Computed values

Within PET-OMat-S (machine-learned potential), Rb2MoWCl12 in R-3m is found to have a conventional cell volume (hexagonal axes) of 1483 Å³, a number of formula units Z of 3 and a volume per atom of 30.90 Å³.
Within r2SCAN meta-GGA, Zr₄LaSe₈ in R-3m is found to have a unit cell volume (hexagonal axes, 39 atoms) of 1060 Å³.
Zn₂MgBa in R3m was studied in DFT (PBEsol), where its cell volume V (hexagonal axes) equals 317.2 Å³ and its number of formula units Z equals 3.
ZnBa₃ in P4/mmm was studied in HSE06 hybrid DFT, where its volume of the unit cell equals 202.3 Å³ and its number of formula units Z equals 1.
Mg₂BaS₃ in P-3m1 was studied in optB88-vdW, where its unit-cell volume (Z = 1) equals 135.3 Å³ and its volume per atom equals 22.55 Å³.
Within DFT (PBEsol), Co₂EuSi₂ in I4/mmm is found to have a cell volume (Z = 2) of 147.8 Å³.
Within SCAN, Mo₃Al in Fm-3m is found to have a volume of the conventional unit cell (16 atoms) of 243.8 Å³.
Within DFT (PBEsol), IrAl2Ge3 in I4cm is found to have a unit cell volume (24 atoms) of 407.8 Å³.
Within r2SCAN+rVV10, Zn₃MgTe₄ in Pmn2₁ is found to have a cell volume V of 471.8 Å³ and a number of formula units Z of 2.
GdSnO in P4/nmm was studied in r2SCAN meta-GGA, where its cell volume equals 125.3 Å³ and its number of atoms in the cell equals 6.
AlB2-type CrB2 in P6/mmm was studied in r2SCAN meta-GGA, where its cell volume V equals 23.46 Å³ and its number of atoms in the cell equals 3.
HfSc2Zn3 in P4/mmm was studied in DFT (PBEsol), where its unit-cell volume equals 106.3 Å³ and its number of atoms in the cell equals 6.
Nb₃Mg in Pm-3n was studied in DFT (PBEsol), where its conventional cell volume (Z = 2) equals 142.7 Å³.
Ru₃V in Pm-3m was studied in DFT (PBEsol), where its unit-cell volume equals 53.08 Å³ and its number of formula units Z equals 1.
wurtzite GeSi was studied in r2SCAN meta-GGA, where its unit cell volume equals 85.24 Å³ and its number of formula units Z equals 2.
Within HSE06 hybrid DFT, Ru₂LiSi in Fm-3m is found to have a unit cell volume (16 atoms) of 188.6 Å³.
Within DFT-LDA, AlB₃N₂As₂ in Pmm2 (remark: doubtful: it relaxed to a cell whose proportions differ from the given one's by over 8%) is found to have a cell volume of 107.2 Å³, a number of formula units Z of 1 and a volume per atom of 13.40 Å³.
Within MACE-MPA-0 (machine-learned potential), SnSi₂GeO₈ in Pmmm is found to have a unit-cell volume of 115.7 Å³ and a number of formula units Z of 1.
Within r2SCAN+rVV10, InCdSbTe in R3m is found to have a conventional cell volume (hexagonal axes) of 416.2 Å³, a number of atoms in the cell of 12 and a volume per atom of 34.68 Å³.
PbZrMg₂O₆ in R3 was studied in MACE-MPA-0 (machine-learned potential), where its volume of the conventional unit cell (hexagonal axes, 30 atoms) equals 368.4 Å³.
Al7As3Bi4 in R3m was studied in SevenNet-l3i5 (machine-learned potential), where its unit cell volume (hexagonal axes) equals 1209 Å³ and its number of atoms in the cell equals 42.
ZnMg₂Ca₂ in Cmc2₁ was studied in r2SCAN meta-GGA, where its unit cell volume equals 537.4 Å³ and its number of formula units Z equals 4.
Within DFT (PBE), lanthanum nickel borocarbide in I4/mmm is found to have a unit-cell volume of 142.0 Å³, a number of formula units Z of 2 and a volume per atom of 11.83 Å³.
PtTiS₃Te in Cm was studied in r2SCAN+D3(BJ), where its volume of the unit cell (Z = 2) equals 249.4 Å³.